DFT results

crystal & symmetry & case & method & remark & result \\
\hline
rhombohedral Zn2SeS & R3m & selenium-on-sulfur antisite, defect formation energy minimized over growth conditions & r2SCAN with HSE06 band edges & - & formation energy at the VBM for charge state 0 -0.09 eV \\
pyrochlore Tm2Ti2O7 & - & substitutional fluorine on the oxygen site, Wyckoff site 48f, x = 0.42, y = 0.12, z = 0.12, optimal growth conditions for forming this defect & r2SCAN with HSE06 band edges & further charges may be stable & formation energy at the VBM for charge state +1 -2.98 eV \\
ZnSc2O4 & Fd-3m & F on O's site, in the growth that favours it most & r2SCAN with HSE06 band edges & - & formation energy at the VBM for charge state +1 -2.75 eV; formation energy at the VBM for charge state 0 2.11 eV \\
lisiguangite (BiCuPtS3) & - & sulfur self-interstitial, defect formation energy minimized over growth conditions & r2SCAN with HSE06 band edges & further charges may be stable & formation energy at the VBM for charge state 0 1.81 eV; formation energy at the VBM for charge state -2 4.62 eV \\
pyrite-type MgSe2 & Pa-3 & P on Se's site, in the growth that favours it most & r2SCAN with HSE06 band edges & - & formation energy at the VBM for charge state -1 3.40 eV \\
cubic Cd3ZnS4 & P-43m & zinc-on-cadmium antisite, defect formation energy minimized over growth conditions & r2SCAN with HSE06 band edges & - & formation energy at the VBM for charge state +2 0.62 eV; formation energy at the VBM for charge state 0 0.06 eV \\
monoclinic Ba2BiTaO6 & - & hydrogen interstitial, defect formation energy minimized over growth conditions & r2SCAN with HSE06 band edges & The perfect crystal gains by a distortion that a defect or a carrier set off in another calculation, so it is probably unstable at 0 K, and these numbers are for the undistorted form & formation energy at the VBM for charge state -1 4.14 eV \\
tetragonal Sr2GaNbO6 & I4/m & gallium-on-strontium antisite, defect formation energy minimized over growth conditions & r2SCAN with HSE06 band edges & - & formation energy at the VBM for charge state 0 2.58 eV; formation energy at the VBM for charge state -1 5.36 eV \\
monoclinic C17H17O5P & P2_1 & substitutional fluorine on the oxygen site, 2a site at x = 0.13, y = 0.66, z = 0.6, in equilibrium with the competing phases the host would decompose into & r2SCAN+rVV10 with HSE06 band edges & further charges may be stable & formation energy at the VBM for charge state +1 -1.45 eV \\
1T-SnS2 & - & vacant tin site, defect formation energy minimized over growth conditions & r2SCAN+rVV10 with HSE06 band edges & further charges may be stable & formation energy at the VBM for charge state -2 6.53 eV; formation energy at the VBM for charge state -3 9.35 eV; formation energy at the VBM for charge state -4 11.74 eV \\
monoclinic InSiTe3 & C2/m & vacant tellurium site, most favourable growth environment for this defect, position 4i, (x, y, z) = (0.25, 0, 0.26) & r2SCAN+rVV10 with HSE06 band edges & - & formation energy at the VBM for charge state +2 0.79 eV; formation energy at the VBM for charge state +1 1.09 eV; formation energy at the VBM for charge state 0 1.40 eV; formation energy at the VBM for charge state -2 4.16 eV \\
orthorhombic perovskite YGaO3 & - & substitutional magnesium on the gallium site, defect formation energy minimized over growth conditions & r2SCAN with HSE06 band edges & - & formation energy at the VBM for charge state +1 1.39 eV; formation energy at the VBM for charge state 0 1.53 eV; formation energy at the VBM for charge state -1 2.40 eV \\
PrInO3 perovskite & - & substitutional zirconium on the praseodymium site, defect formation energy minimized over growth conditions & r2SCAN with HSE06 band edges & - & formation energy at the VBM for charge state +1 -1.48 eV; formation energy at the VBM for charge state 0 2.71 eV; formation energy at the VBM for charge state -1 7.06 eV \\
YPSe3S & P-1 & Zr on Y's site, in the growth that favours it most & r2SCAN+rVV10 with HSE06 band edges & - & formation energy at the VBM for charge state +1 -0.45 eV; formation energy at the VBM for charge state -1 2.92 eV \\
monoclinic C16H8F4N2S2 & P2_1/c & substitutional oxygen on the fluorine site, position 4e, fractional coordinates 0.17, 0.05, 0.11, with the crystal's decomposition phases as atomic reservoirs & r2SCAN+rVV10 with HSE06 band edges & - & formation energy at the VBM for charge state +1 0.83 eV; formation energy at the VBM for charge state 0 0.81 eV; formation energy at the VBM for charge state -1 2.64 eV \\
monoclinic Mg2HgSe3 & Cc & vacant magnesium site, 4a site (0.0, 0.25, 0.5), most favorable growth conditions for the defect & r2SCAN+rVV10 with HSE06 band edges & - & formation energy at the VBM for charge state -2 4.08 eV \\
orthorhombic Zn2AlO2N & Cmc2_1 & substitutional sulfur on the nitrogen site, μi fixed by the host's decomposition phases & r2SCAN with HSE06 band edges & further charges may be stable & formation energy at the VBM for charge state 0 3.41 eV \\
monoclinic Ca2Ge3O8 & C2/m & germanium self-interstitial, defect formation energy minimized over growth conditions & r2SCAN with HSE06 band edges & further charges may be stable & formation energy at the VBM for charge state +4 -7.61 eV; formation energy at the VBM for charge state +2 -1.83 eV; formation energy at the VBM for charge state +1 1.65 eV; formation energy at the VBM for charge state 0 5.94 eV; formation energy at the VBM for charge state -1 10.09 eV; formation energy at the VBM for charge state -2 14.38 eV \\
tetragonal Li4UO5 & I4/m & substitutional zinc on the lithium site, defect formation energy minimized over growth conditions & r2SCAN with HSE06 band edges & further charges may be stable & formation energy at the VBM for charge state +1 -2.22 eV; formation energy at the VBM for charge state 0 0.61 eV \\
triclinic Sn(IO3)4 & P-1 & oxygen self-interstitial, μi fixed by the host's decomposition phases & r2SCAN+rVV10 with HSE06 band edges & - & formation energy at the VBM for charge state 0 1.72 eV; formation energy at the VBM for charge state -2 6.12 eV \\
tetragonal Mg2ZnN2 & I4/mmm & substitutional aluminum on the zinc site, μi fixed by the host's decomposition phases & r2SCAN with HSE06 band edges & - & formation energy at the VBM for charge state +1 1.55 eV; formation energy at the VBM for charge state 0 2.45 eV; formation energy at the VBM for charge state -1 3.86 eV \\
tetragonal Ta9VO25 & I-4 & hydrogen interstitial, defect formation energy minimized over growth conditions & r2SCAN with HSE06 band edges & further charges may be stable & formation energy at the VBM for charge state +1 -2.46 eV \\
cubic NaYRuH6 & F-43m & yttrium self-interstitial, defect formation energy minimized over growth conditions & r2SCAN with HSE06 band edges & further charges may be stable & formation energy at the VBM for charge state +3 -6.65 eV \\
orthorhombic NaRhZrO4 & Imma & zirconium self-interstitial, defect formation energy minimized over growth conditions & r2SCAN with HSE06 band edges & further charges may be stable & formation energy at the VBM for charge state +4 -0.96 eV; formation energy at the VBM for charge state +3 0.49 eV; formation energy at the VBM for charge state +2 2.11 eV \\